Computed values

With DFT-r2SCAN, we obtain for Ra2LaBiO6 (space group C2/m) a unit cell volume (20 atoms) of 352.1 Å³ and a volume per atom of 17.60 Å³.
Calculations on Ag2B2S2TeSe (space group C2) with rev-vdW-DF2 yield a unit-cell volume of 298.4 Å³, a number of atoms in the cell of 16 and a volume per atom of 18.65 Å³.
With PET-OMAD-S (machine-learned potential), we obtain for Sc4Sb3P (space group Pm-3m) a unit cell volume of 183.7 Å³, a number of formula units Z of 1 and a volume per atom of 22.96 Å³.
With DFT-r2SCAN, we obtain for Y2HfCo2 (space group Immm) a volume of the conventional unit cell (Z = 2) of 204.2 Å³.
With DFT-r2SCAN, we obtain for AcWO4Br (space group C2/m) a unit cell volume of 605.6 Å³ and a number of atoms in the cell of 28.
Calculations on cubic CdF2 with PET-MAD-S 1.6 (machine-learned potential) yield a unit cell volume of 155.9 Å³ and a number of atoms in the cell of 12.
With DFT-PBEsol, we obtain for LaMnTiSn2 (space group I-4m2) (remark: doubtful) a unit cell volume (10 atoms) of 226.7 Å³ and a volume per atom of 22.67 Å³.
Calculations on LaSI (space group Pbca) with DFT-r2SCAN yield a cell volume V (24 atoms) of 779.5 Å³ and a volume per atom of 32.48 Å³.
Calculations on In7Pb5 (space group Pmm2) with DFT-HSE06 yield a volume of the conventional unit cell of 344.9 Å³, a number of formula units Z of 1 and a volume per atom of 28.74 Å³.
With DFT-r2SCAN, we obtain for zinc-blende AlN a cell volume V (8 atoms) of 83.29 Å³.
Calculations on Cd6TeSe5 (space group Cm) with DFT-r2SCAN yield a cell volume (Z = 2) of 716.8 Å³.
Calculations on Au7Ag6 (space group R-3m) with DFT-r2SCAN yield a volume of the unit cell (hexagonal axes, Z = 3) of 724.5 Å³.